MgZrPd$_{2}$ (I-4m2); GGA-PBEsol; cell volume V (Z = 8) 548.1 Å³; volume per atom 17.13 Å³
rocksalt SrSe; PET-OMat-S (machine-learned potential); cell volume V (Z = 4) 250.6 Å³; volume per atom 31.32 Å³
CeO$_{2}$ (P4$_{2}$/mnm); GGA-PBE; cell volume V (6 atoms) 96.21 Å³
Ni$_{7}$CuGe$_{2}$Si$_{2}$ (P-62m); r²SCAN; cell volume V (Z = 3) 415.8 Å³; volume per atom 11.55 Å³
Ga$_{3}$ScAl$_{2}$N$_{6}$ (P31m); MACE-MPA-0+D3(BJ) (machine-learned potential); cell volume V (Z = 1) 137.6 Å³; volume per atom 11.46 Å³
B8O11Cl2 (Cmc21); r2SCAN+rVV10; cell volume V 741.7 Å³; number of atoms in the cell 84; volume per atom 8.830 Å³
antiperovskite MgCo$_{3}$C; GGA-PBE; cell volume V 53.42 Å³; number of formula units Z 1
SrGeN (P4/nmm); vdW-DF3-opt1; cell volume V (6 atoms) 109.3 Å³
In$_{4}$GaAlAs$_{5}$P (Cm); PET-OMAD-S (machine-learned potential); cell volume V 620.9 Å³; number of formula units Z 2
MgZnSi$_{2}$O$_{6}$ (Pmc2$_{1}$); SevenNet-l3i5+D3(BJ) (machine-learned potential); cell volume V 166.3 Å³; number of atoms in the cell 20
tetragonal NdRu2AsP (I4mm, No. 107); GGA-PBEsol; cell volume V 168.3 Å³; number of atoms in the cell 10; volume per atom 16.83 Å³
Fe$_{7}$Sn$_{7}$F$_{34}$ (C2/m); GGA-PBEsol (remark: not the ground state); cell volume V 1350 Å³; number of formula units Z 2
La$_{4}$Cu$_{3}$Ge (Pmm2); GGA-PBEsol; cell volume V 192.8 Å³; number of atoms in the cell 8; volume per atom 24.10 Å³
InBr$_{3}$ (P-3); r²SCAN; cell volume V 1763 Å³; number of atoms in the cell 56; volume per atom 31.49 Å³
SrAg$_{5}$ (F-43m); mBEEF; cell volume V 509.4 Å³; number of atoms in the cell 24
In$_{2}$Ga$_{2}$BAs$_{5}$ (R3m); PET-MAD-S 1.6 (machine-learned potential); cell volume V (hexagonal axes) 693.8 Å³; number of atoms in the cell 30
AlCu (R-3m); r²SCAN; cell volume V (hexagonal axes) 79.92 Å³; number of atoms in the cell 6; volume per atom 13.32 Å³
GaAs; Tersoff (force field); cell volume V (8 atoms) 180.6 Å³
AuAgS4 (P2/c); GGA-PBEsol; cell volume V 235.7 Å³; number of formula units Z 2
V$_{2}$Mo$_{2}$Ge$_{3}$Si$_{5}$ (Amm2); GGA-PBEsol; cell volume V (24 atoms) 325.1 Å³
MnCu3 (Cmmm); PET-OMat-S (machine-learned potential) (remark: not the ground state); cell volume V 99.37 Å³; number of formula units Z 2
Cs$_{3}$LiGe$_{4}$ (Pnma); PBE+D3(BJ); cell volume V (32 atoms) 1116 Å³; volume per atom 34.88 Å³
NaMgAlH$_{6}$ (P321); r²SCAN; cell volume V (Z = 3) 271.1 Å³; volume per atom 10.04 Å³
TaNb$_{2}$C$_{3}$ (P-6m2); GGA-PBEsol; cell volume V 68.02 Å³; number of formula units Z 1; volume per atom 11.34 Å³